| Compound | Symmetry | Functional | Conventional cell volume (5 atoms) [Å³] | Volume per atom [Å³] |
|---|---|---|---|---|
| cobalt aluminum germanide Co₂AlGe₂ | P-3m1 | r2SCAN | 66.15 | 13.23 |